Calculated properties

[DFT (r2SCAN)] Ti4AlGe7 [I-4m2]: energy above hull = 9 meV/atom, cohesive energy = 4.57 eV/atom, states at Fermi level = 0.22 per eV per atom, unenhanced Sommerfeld coefficient = 6.2 mJ/(mol K²), density = 6.32 g/cm³
[DFT (r2SCAN)] Ni3Cu3Zn [P6_3/m]: energy above hull = 57 meV/atom, cohesive energy = 3.89 eV/atom, states at Fermi level = 0.54 per eV per atom, unenhanced Sommerfeld coefficient = 8.96 mJ/(mol K²), density = 9.16 g/cm³
[DFT (r2SCAN)] CaPt2Al9 [I4_1/amd]: energy above hull = 90 meV/atom, cohesive energy = 4.35 eV/atom, states at Fermi level = 0.30 per eV per atom, unenhanced Sommerfeld coefficient = 8.6 mJ/(mol K²), density = 5.51 g/cm³, formation energy with spin-orbit coupling = -0.534 eV/atom
[DFT (r2SCAN)] Co2Ni3Rh2 [C2/m]: energy above hull = 45 meV/atom, cohesive energy = 4.87 eV/atom, states at Fermi level = 1.00 per eV per atom, unenhanced Sommerfeld coefficient = 16.45 mJ/(mol K²), density = 10.08 g/cm³
[DFT (r2SCAN)] NaEu3Ti4O12 [Pm]: energy above hull = 0.0 meV/atom, cohesive energy = 6.37 eV/atom, states at Fermi level = 0.71 per eV per atom, unenhanced Sommerfeld coefficient = 33.2 mJ/(mol K²), density = 6.19 g/cm³
[DFT (r2SCAN)] LaMg2Pd [Cmcm]: energy above hull = 0.0 meV/atom, cohesive energy = 3.40 eV/atom, states at Fermi level = 0.52 per eV per atom, unenhanced Sommerfeld coefficient = 4.92 mJ/(mol K²), density = 5.13 g/cm³
[DFT (r2SCAN)] Y4RhInGe4 [C2/m]: energy above hull = 0.0 meV/atom, cohesive energy = 4.93 eV/atom, states at Fermi level = 0.30 per eV per atom, unenhanced Sommerfeld coefficient = 7.0 mJ/(mol K²), density = 6.68 g/cm³
[DFT (r2SCAN)] NbCoP [P2_1/m]: energy above hull = 40 meV/atom, cohesive energy = 5.69 eV/atom, states at Fermi level = 0.61 per eV per atom, unenhanced Sommerfeld coefficient = 4.35 mJ/(mol K²), density = 8.00 g/cm³
[DFT (r2SCAN)] YPt6Ge [P4/mmm]: energy above hull = 107 meV/atom, cohesive energy = 5.89 eV/atom, states at Fermi level = 0.47 per eV per atom, unenhanced Sommerfeld coefficient = 8.96 mJ/(mol K²), density = 17.06 g/cm³, formation energy with spin-orbit coupling = -0.589 eV/atom
[r2SCAN+rVV10] Cs3In2Bi3 [Cmcm]: energy above hull = 29 meV/atom, cohesive energy = 2.37 eV/atom, states at Fermi level = 0.03 per eV per atom, unenhanced Sommerfeld coefficient = 0.64 mJ/(mol K²), density = 6.33 g/cm³, formation energy with spin-orbit coupling = -0.480 eV/atom
[DFT (r2SCAN)] MnRhPdAl [I-4m2]: energy above hull = 65 meV/atom, cohesive energy = 4.88 eV/atom, states at Fermi level = 0.15 per eV per atom, unenhanced Sommerfeld coefficient = 1.44 mJ/(mol K²), density = 8.63 g/cm³
[DFT (r2SCAN)] YMgRh [Pnma]: energy above hull = 0.0 meV/atom, cohesive energy = 4.42 eV/atom, states at Fermi level = 0.49 per eV per atom, unenhanced Sommerfeld coefficient = 3.48 mJ/(mol K²), density = 5.82 g/cm³